Simulation summary

Q: What does r2SCAN+rVV10 give for the Ni(001)/WO$_{3}$(001) interface (remark: this method failed a lab check: a work of adhesion's change between two substrates)?
A: The work of separation is 1.16 J/m², the work of adhesion (at most twice the metal's surface energy) is 1.16 J/m² and the contact angle is 127 degrees.